| Crystal | Symmetry | Theory | Remark | Result |
|---|---|---|---|---|
| Nb2Fe | I4/mcm | DFT-r2SCAN | - | unit cell volume (Z = 4) 186.5 Å³; volume per atom 15.54 Å³ |
| LiSrSb | P63/mmc | DFT-r2SCAN | - | unit cell volume 169.1 Å³; number of atoms in the cell 6 |
| half-Heusler VCoGe | - | DFT-r2SCAN | - | unit cell volume 163.6 Å³; number of formula units Z 4; volume per atom 13.63 Å³ |
| ScAuO2 | R-3m | OFR2 | - | unit cell volume (hexagonal axes) 164.0 Å³; number of atoms in the cell 12 |
| α-tungsten disilicide | - | DFT-PBEsol | - | unit cell volume 80.27 Å³; number of formula units Z 2 |
| Mo2NiRh | Pmm2 | PET-OMat-S (machine-learned potential) | - | unit cell volume 55.88 Å³; number of atoms in the cell 4 |
| CdZnTe2 | Pmn21 | PET-OMAD-S (machine-learned potential) | - | unit cell volume 248.0 Å³; number of formula units Z 2 |
| HoFe4Al8 | I4/mmm | DFT-r2SCAN | - | unit cell volume 377.5 Å³; number of atoms in the cell 26; volume per atom 14.52 Å³ |
| ferroelectric LiNbO3 | R3c | MACE-MPA-0+D3(BJ) (machine-learned potential) | - | unit cell volume (hexagonal axes, 30 atoms) 324.4 Å³ |
| Rh4CuZnGa2 | P4/mmm | PET-MAD-S 1.6 (machine-learned potential) | - | unit cell volume 106.0 Å³; number of atoms in the cell 8; volume per atom 13.24 Å³ |
| Re2AgAl | P4/mmm | DFT-PBEsol | - | unit cell volume (4 atoms) 58.70 Å³; volume per atom 14.67 Å³ |
| NbPbS2 | P63/mmc | DFT-PBEsol | - | unit cell volume (Z = 2) 170.0 Å³ |
| Ir4Si5 | P-4c2 | DFT-r2SCAN | - | unit cell volume 535.0 Å³; number of formula units Z 4; volume per atom 14.86 Å³ |
| Ca4VO5 | R-3m | r2SCAN+U | - | unit cell volume (hexagonal axes) 774.6 Å³; number of formula units Z 6 |
| CsInSe | P4/nmm | DFT (LDA) | - | unit cell volume (Z = 2) 205.9 Å³ |
| CsNbS2 | P-6m2 | vdW-DF-C09 | - | unit cell volume (Z = 1) 86.64 Å³; volume per atom 21.66 Å³ |
| Ti3MoSi4 | Pm | DFT-PBEsol | - | unit cell volume (Z = 1) 114.3 Å³; volume per atom 14.29 Å³ |
| InGa4ScN6 | Pmm2 | DFT-PBEsol | - | unit cell volume 149.3 Å³; number of formula units Z 1; volume per atom 12.44 Å³ |
| Na2ScO6Br | R-3 | rVV10 | - | unit cell volume (hexagonal axes, Z = 3) 340.7 Å³ |
| Mg4SeTe3 | Cmmm | DFT-PBEsol | - | unit cell volume (16 atoms) 390.1 Å³; volume per atom 24.38 Å³ |
| C18H12CuS12 | P-1 | r2SCAN+D3(BJ) | - | unit cell volume (43 atoms) 535.6 Å³ |
| Mg2Si2PAs3 | P1 | PET-OMAD-S (machine-learned potential) | - | unit cell volume (8 atoms) 181.1 Å³ |
| CuSiO3 | Pmma | rVV10 | not the ground state | unit cell volume 117.9 Å³; number of atoms in the cell 10 |
| Sn3Si7 | R3m | GFN1-xTB (tight binding) | - | unit cell volume (hexagonal axes, 30 atoms) 742.8 Å³; volume per atom 24.76 Å³ |
| RbBaSbO4 | Pnma | DFT-r2SCAN | - | unit cell volume (28 atoms) 543.2 Å³ |
| indium oxyfluoride | Fddd | DFT-HSE06 | - | unit cell volume 605.3 Å³; number of atoms in the cell 48; volume per atom 12.61 Å³ |
| SrAl2Si2 | P-3m1 | DFT (LDA) | - | unit cell volume 108.3 Å³; number of formula units Z 1; volume per atom 21.65 Å³ |
| CsWCl5 | C2/m | r2SCAN+rVV10 | - | unit cell volume (Z = 2) 382.6 Å³ |
| Sc5MgCo4 | R-3m | DFT-r2SCAN | - | unit cell volume (hexagonal axes, 30 atoms) 509.4 Å³; volume per atom 16.98 Å³ |
| Ni11NbO8(BO3)4 | Pm | r2SCAN+U | - | unit cell volume (Z = 1) 341.6 Å³ |
| TaNbO5 | P2/m | PET-OMAD-S (machine-learned potential) | - | unit cell volume 245.5 Å³; number of atoms in the cell 14 |
| Cu4InGaAl2S8 | Amm2 | DFT-r2SCAN | - | unit cell volume 609.3 Å³; number of formula units Z 2; volume per atom 19.04 Å³ |